trigonal BaSr2MgSi2O8 [P-3m1], V_Mg center by r2SCAN with HSE06 band edges => zero-phonon line (ZPL) for electron capture at q = -1 5.35 eV, relaxation energy for electron capture in charge state -1 1.28 eV, mean phonon energy Eph for capture of an electron by the -1 charge state 59 meV, lower-bound estimate of the Huang–Rhys parameter S for electron trapping in charge state -1 21.7, classical activation energy for non-radiative electron capture by a centre of charge -1 3.25 eV, free-to-bound emission peak (radiative electron capture, initial q = -1) 4.07 eV
KSnO(PO4) [Pna21], interstitial Sn by r2SCAN with HSE06 band edges (remark: further charges may be stable) => zero-phonon line (ZPL) for electron capture at q = +3 4.85 eV, relaxation energy for electron capture in charge state +3 1.31 eV, free-to-bound emission peak (radiative electron capture, initial q = +3) 3.55 eV, spectral width of the emission at room temperature (e⁻ capture, initial q = +3) 0.73 eV
monoclinic SrGaTaO5 [C2/c], Li_Sr center by r2SCAN with HSE06 band edges => zero-phonon line (ZPL) for electron capture at q = 0 4.01 eV, relaxation energy for electron capture in charge state 0 1.45 eV, mean phonon energy Eph for capture of an electron by the 0 charge state 52 meV, lower-bound estimate of the Huang–Rhys parameter S for electron trapping in charge state 0 27.9, classical activation energy for non-radiative electron capture by a centre of charge 0 1.13 eV, free-to-bound emission peak (radiative electron capture, initial q = 0) 2.56 eV
Mg3Al14O24 [Cm], Mg vacancy, site 2a at 0.51 0 0.76 by r2SCAN with HSE06 band edges => zero-phonon line (ZPL) for electron capture at q = -1 4.36 eV, relaxation energy for electron capture in charge state -1 1.33 eV, mean phonon energy Eph for capture of an electron by the -1 charge state 74 meV, lower-bound estimate of the Huang–Rhys parameter S for electron trapping in charge state -1 17.9, classical activation energy for non-radiative electron capture by a centre of charge -1 1.73 eV, free-to-bound emission peak (radiative electron capture, initial q = -1) 3.03 eV
aluminum nitride (AlN), Ag_Al center by HSE06 => zero-phonon line (ZPL) for electron capture at q = -1 3.11 eV, relaxation energy for electron capture in charge state -1 0.60 eV, mean phonon energy Eph for capture of an electron by the -1 charge state 76 meV, lower-bound estimate of the Huang–Rhys parameter S for electron trapping in charge state -1 7.9, classical activation energy for non-radiative electron capture by a centre of charge -1 2.60 eV, free-to-bound emission peak (radiative electron capture, initial q = -1) 2.50 eV
cubic IrSbTe [P2_13], V_Sb center by r2SCAN with HSE06 band edges (remark: further charges may be stable) => zero-phonon line (ZPL) for electron capture at q = +1 0.65 eV, relaxation energy for electron capture in charge state +1 0.05 eV, free-to-bound emission peak (radiative electron capture, initial q = +1) 0.60 eV, spectral width of the emission at room temperature (e⁻ capture, initial q = +1) 0.12 eV
Ge(SeO3)2 [Pa-3], As on Ge's site by r2SCAN with HSE06 band edges => E_ZPL (hole capture, initial charge -1) 3.49 eV, relaxation energy E_rel (hole capture, initial charge -1) 1.03 eV, mean energy of the phonons coupled to hole capture by a centre of charge -1 74 meV, lower limit on the Huang–Rhys factor for hole capture by a center of charge -1 14.0, ΔEb (classical, nonradiative hole capture, q = -1) 1.46 eV, PL peak position for radiative hole capture by the -1 charge state 2.46 eV
hexagonal lanthana, Ag_La center by r2SCAN with HSE06 band edges (remark: further charges may be stable) => zero-phonon line (ZPL) for electron capture at q = 0 3.38 eV, relaxation energy for electron capture in charge state 0 1.25 eV, mean phonon energy Eph for capture of an electron by the 0 charge state 63 meV, lower-bound estimate of the Huang–Rhys parameter S for electron trapping in charge state 0 20.0, classical activation energy for non-radiative electron capture by a centre of charge 0 0.91 eV, free-to-bound emission peak (radiative electron capture, initial q = 0) 2.13 eV